ZnIn2Te2Se2 in P1, no. 1; r²SCAN+rVV10 and r²SCAN; frequency ω of the strongest infrared-active mode 202 1/cm; infrared intensity I_IR of the strongest IR-active phonon 256 km/mol; infrared intensity sum 1137 km/mol; highest infrared-active longitudinal optical mode frequency 225 1/cm
Ca3C3Se in P-6m2, no. 187; DFT (r2SCAN); frequency ω of the strongest infrared-active mode 1733 1/cm; infrared intensity I_IR of the strongest IR-active phonon 2619 km/mol; infrared intensity sum 5609 km/mol; highest infrared-active longitudinal optical mode frequency 1778 1/cm
DyWO4Br in P-1, no. 2; DFT (r2SCAN); frequency ω of the strongest infrared-active mode 745 1/cm; infrared intensity I_IR of the strongest IR-active phonon 1246 km/mol; infrared intensity sum 5091 km/mol; highest infrared-active longitudinal optical mode frequency 1000 1/cm
BaLaCuTe3 in Pnma; r²SCAN+rVV10 and r²SCAN; frequency ω of the strongest infrared-active mode 121 1/cm; infrared intensity I_IR of the strongest IR-active phonon 329 km/mol; infrared intensity sum 976 km/mol; highest infrared-active longitudinal optical mode frequency 177 1/cm
bertrandite (Be4Si2O7(OH)2); DFT (r2SCAN); frequency ω of the strongest infrared-active mode 931 1/cm; infrared intensity I_IR of the strongest IR-active phonon 1166 km/mol; infrared intensity sum 12822 km/mol; highest infrared-active longitudinal optical mode frequency 3734 1/cm
LaTeF in P6_3/mmc, no. 194; DFT (r2SCAN); frequency ω of the strongest infrared-active mode 243 1/cm; infrared intensity I_IR of the strongest IR-active phonon 577 km/mol; infrared intensity sum 1139 km/mol; highest infrared-active longitudinal optical mode frequency 305 1/cm
Ca2(O2)F2 in C2/m; DFT (r2SCAN); frequency ω of the strongest infrared-active mode 270 1/cm; infrared intensity I_IR of the strongest IR-active phonon 500 km/mol; infrared intensity sum 1774 km/mol; highest infrared-active longitudinal optical mode frequency 506 1/cm
Cs2CdCr4O14·2H2O in P-1, no. 2; DFT (r2SCAN); frequency ω of the strongest infrared-active mode 3437 1/cm; infrared intensity I_IR of the strongest IR-active phonon 4649 km/mol; infrared intensity sum 19509 km/mol; highest infrared-active longitudinal optical mode frequency 3466 1/cm
AgMo(SO4)2 in C2/m, no. 12; r²SCAN+U and HSE06; frequency ω of the strongest infrared-active mode 978 1/cm; infrared intensity I_IR of the strongest IR-active phonon 3219 km/mol; infrared intensity sum 9216 km/mol
Ga2SnO4 in Ama2, no. 40; DFT (r2SCAN); frequency ω of the strongest infrared-active mode 484 1/cm; infrared intensity I_IR of the strongest IR-active phonon 930 km/mol; infrared intensity sum 4653 km/mol; highest infrared-active longitudinal optical mode frequency 825 1/cm
AgZnGaF6 in P-31c, no. 163; DFT (r2SCAN); frequency ω of the strongest infrared-active mode 370 1/cm; infrared intensity I_IR of the strongest IR-active phonon 702 km/mol; infrared intensity sum 1831 km/mol; highest infrared-active longitudinal optical mode frequency 534 1/cm
SnSe2 (tin(IV) selenide) in I-42d, no. 122; r²SCAN+rVV10 and r²SCAN; frequency ω of the strongest infrared-active mode 226 1/cm; infrared intensity I_IR of the strongest IR-active phonon 230 km/mol; infrared intensity sum 466 km/mol; highest infrared-active longitudinal optical mode frequency 253 1/cm
Ba2GeO4 (dibarium germanate) in Pnma, no. 62; DFT (r2SCAN); frequency ω of the strongest infrared-active mode 657 1/cm; infrared intensity I_IR of the strongest IR-active phonon 542 km/mol; infrared intensity sum 3819 km/mol; highest infrared-active longitudinal optical mode frequency 757 1/cm
Ba4ZrRu3O12 in R-3m, no. 166; r²SCAN and PBEsol+U; frequency ω of the strongest infrared-active mode 500 1/cm; infrared intensity I_IR of the strongest IR-active phonon 15494 km/mol; infrared intensity sum 51675 km/mol
YN (yttrium mononitride) in P6_3/mmc, no. 194; DFT (r2SCAN); frequency ω of the strongest infrared-active mode 433 1/cm; infrared intensity I_IR of the strongest IR-active phonon 1565 km/mol; infrared intensity sum 2921 km/mol; highest infrared-active longitudinal optical mode frequency 619 1/cm
Nd3FeO6 in Cmc2_1, no. 36; r²SCAN+U and HSE06; frequency ω of the strongest infrared-active mode 303 1/cm; infrared intensity I_IR of the strongest IR-active phonon 1122 km/mol; infrared intensity sum 8001 km/mol; highest infrared-active longitudinal optical mode frequency 657 1/cm
P2TeO7 in P-1; DFT (r2SCAN); frequency ω of the strongest infrared-active mode 908 1/cm; infrared intensity I_IR of the strongest IR-active phonon 2298 km/mol; infrared intensity sum 11145 km/mol; highest infrared-active longitudinal optical mode frequency 1288 1/cm